According to HSE06+D3(BJ), ordered MoReS2.5Te0.5Se [Pm] has a unit cell volume of 213.0 Å³ and a number of atoms in the cell of 12.